Ga₅Pt₃La₂ (Ibam, #72); DFT (r2SCAN); density of states at the Fermi level 0.50 per eV per atom
Pt₈Mn₂Hf (C2/m, #12); DFT (r2SCAN); density of states at the Fermi level 0.62 per eV per atom
Ni₃Co₃Nb₂ (Pmmm, #47); DFT (r2SCAN); density of states at the Fermi level 0.55 per eV per atom
ZnCu₄La₂Ge₃ (P4̄m2, #115); DFT (r2SCAN); density of states at the Fermi level 0.39 per eV per atom
Ga₂MnCu₃Se₆ (Fdd2, #43); DFT (r2SCAN); density of states at the Fermi level 0.25 per eV per atom
SnPdCoSc (F4̄3m, #216); DFT (r2SCAN); density of states at the Fermi level 0.39 per eV per atom
Ta₄GeB₂As (P6̄m2, #187); DFT (r2SCAN); density of states at the Fermi level 0.43 per eV per atom
Sn₃Pd₂La (Pbcm, #57); DFT (r2SCAN); density of states at the Fermi level 0.37 per eV per atom